DFT results

r²SCAN+rVV10 with HSE06 band edges predicts that pyrochlore Gd2Sn2O7 (110)/rhombohedral InF3 (10-14) (remark: 4f levels left out) has a VBM of Gd2Sn2O7 relative to InF3 of 3.56 eV and a CBM of Gd2Sn2O7 relative to InF3 of 1.68 eV.

DFT (r2SCAN) gives the dilute limit of Co doping in MnP-type PdGe a dissolution energy of cobalt of -0.02 eV, a solution energy of Co referenced to its chemical potential at saturation of 0.19 eV and a misfit volume of Co of -6.7 Å³.